[r2SCAN] Ba5Sr2Au4 (C2/m): magnetisation = 0.009 T, spin polarisation at Fermi level = 6 %
[r2SCAN] trigonal MnFeSi (P3m1): magnetisation = 0.36 T, spin polarisation at Fermi level = 99 %